First-principles data

Formula  Space group  Case  observed  Theory  Remark  Result
SnPtS2Se2  C2/m, no. 12  -  -  MGGAC  -  calculated band gap 0.99 eV
gallium mononitride  -  diffusion of the B(Ga)-V(Ga) complex, wurtzite, -3 charge state  -  RPA+ on HSE06's orbitals  this method missed its lab check  migration barrier (in all three dimensions) 2.19 eV
RbTl2F8  C2/m, no. 12  -  -  r²SCAN shifted to the HSE06 gap  -  refractive index at 589 nm (along b) 1.63; refractive index at 589 nm (at 30° from a) 1.67; refractive index at 589 nm (at 26° from c) 1.89
Ti4CrSi3(110) surface  I4/mcm, no. 140  terminated by half a layer of Ti, with Si beneath  -  r2SCAN  -  work function 4.03 eV
MgAg2In  Fm-3m, no. 225  -  -  r2SCAN  -  rms displacement along one axis at 0 K (Mg) 0.064 Å; rms displacement along one axis at 0 K (Ag) 0.050 Å; rms displacement along one axis at 0 K (In) 0.043 Å
In2TeS2  Cc, no. 9  -  -  r²SCAN+rVV10  -  shear modulus 12 GPa; Young's modulus 32 GPa
BaYSe2  R3m, no. 160  -  -  r²SCAN+rVV10  -  interband ε2 (3 eV) 0.94; interband ε2 (5 eV) 5.1
InGeO3  P-31m, no. 162  -  -  r2SCAN  -  hole mass (in the ab plane) 1.8 m_e; hole mass (along c) 0.46 m_e
dimagnesium tricarbide  C2/m, no. 12  V(C) defect, 2a site at (0, 0, 0)  -  r²SCAN with HSE06 band edges  further charges may be stable  zero phonon line (hole capture at charge +1) 1.44 eV; relaxation energy (hole capture at charge +1) 0.67 eV; mean phonon energy (hole capture at charge +1) 79 meV; lower bound on the Huang Rhys factor (hole capture at charge +1) 8.4; classical barrier to nonradiative capture (hole capture at charge +1) 0.22 eV; emission peak if radiative (hole capture at charge +1) 0.77 eV
CaV4O8  Cm, no. 8  -  -  r²SCAN+U shifted to the HSE06 gap  -  calculated onset above band gap 0.17 eV; onset of direct absorption at 10 per μm 1.58 eV; direct absorption at 589 nm 19 per μm; efficiency of an ideal solar cell 0.5 μm thick by direct absorption 27.5 %
BiTaF8  P2_1/m, no. 11  -  -  r²SCAN+rVV10  -  shear modulus 15.1 GPa; Young's modulus 39.2 GPa; Poisson ratio 0.30; density 6.18 g/cm³; hydrostatic bulk modulus 31.2 GPa; universal anisotropy index 0.68
Ca2BiO2(AsO4)  Cmc21  -  -  GW (G0W0 from r²SCAN)  -  calculated band gap 5.40 eV
Nb4CrRu3  P4/mmm, no. 123  -  -  r2SCAN  -  colour CIELAB (L*) 81; colour CIELAB (a*) 1; colour CIELAB (b*) 1; colour CIELAB (C*) 2
Sc5Ga2Sn  I4/mcm, no. 140  -  -  r2SCAN  -  nearest neighbours (Ga–Ga) 2.76 Å; nearest neighbours (Sc–Ga) 2.83 Å; nearest neighbours (Sc–Sn) 3.08 Å
cadmium diiodide  P3m1, no. 156  -  CdI2 (hexagonal): formation enthalpy -203.3 kJ/mol (298 K); CdI2 (phase not stated): cohesive energy 1.77 eV per atom, density 5.7 g/cm³ (298 K)  r²SCAN+rVV10  -  energy above hull 0.0 meV/atom; cohesive energy 2.12 eV/atom; density 5.65 g/cm³; formation energy with spin-orbit coupling -0.696 eV/atom
V3Cr2Ga3  Imm2, no. 44  -  -  r2SCAN  -  plasma frequency 1.77 eV; rms Fermi velocity 1.96 ×10⁵ m/s; resistivity times mean free path 34.9 ×10⁻¹⁶ Ω m²; lowest plasma frequency 0.52 eV; highest plasma frequency 2.68 eV; resistivity times mean free path along best axis 16.1 ×10⁻¹⁶ Ω m²
WNF  P4/nmm, no. 129  -  -  r2SCAN  -  formation energy -1.27 eV per atom
Rb3La3UTe8  R-3m  -  -  r²SCAN+rVV10  -  site moments (U) 2.16 μB
ZnInON  Pmc2_1, no. 26  -  -  r2SCAN  -  isochoric specific heat at 298 K 0.379 J/(g K)
C8H12Br4  P2_1/c, no. 14  -  -  r²SCAN+rVV10  -  gap slope with pressure -48.6 meV/GPa; calculated gap slope with log volume 0.59 eV; calculated least direct gap slope with log volume 1.55 eV; hydrostatic bulk modulus 12.1 GPa
CoBiSb  Pmn21  -  -  r2SCAN  -  interband ε2 (0.5 eV) 12; interband ε2 (0.75 eV) 15; interband ε2 (1 eV) 21; interband ε2 (1.25 eV) 24; interband ε2 (1.5 eV) 25; interband ε2 (2 eV) 29
Ba2RhBi6  P-3m1, no. 164  -  -  r²SCAN+rVV10  -  absorption of a small sphere in water (400 to 700 nm) 18 μm²/μm³; absorption of a small sphere in water (700 to 1350 nm) 4.5 μm²/μm³
distrontium stannate  P4_2/ncm, no. 138  Ta(Sn) defect, 1-in-4 replacement  -  r2SCAN  -  substitution energy -2.53 eV
Sr2InN2  Cmce, no. 64  -  -  HSE06  -  sizes of the largest moments within atomic spheres (N) 0.15 μB